compound; symmetry; method; cV(298 K) [J/(g K)]
K3(SeO4)F; I4/mcm; r²SCAN; 0.664